At the DFT-r2SCAN level, Ca2BeP2 (space group Cmc21) shows a formation enthalpy of -1.12 eV/atom.
According to DFT-r2SCAN, Al1 Cu1 Ga2 La1 (space group I-4m2) has a formation enthalpy of -0.58 eV/atom.
According to DFT-HSE06, O8 Ru3 Sr2 (space group C2/m) (remark: doubtful: it includes the strain energy of another functional's geometry) has a formation enthalpy of -1.68 eV/atom.
At the r2SCAN+rVV10 level, Br2 Si1 Y2 (space group P-3m1) shows a formation enthalpy of -1.60 eV/atom.